First-principles data

Formula; Space group; System; Method; Largest spin moment on one atom [μB]
Cu2MnGaSe4; I-42m; -; HSE06 hybrid DFT; 4.426
calcium iron niobium oxide Ca3FeNb2O9; No. 164; -; sX-LDA; 4.417
VOF; Pnma; (100) surface, 10.5 Å film; DFT-LDA; 1.928
VSCl; C2/m; sheet, 1 layer; r2SCAN+D3(BJ); 1.833